First-principles data

ZnCdGeS4 (I-4); DFT-r2SCAN; volume of the conventional unit cell: 313.1 Å³; number of atoms in the cell: 14; volume per atom: 22.36 Å³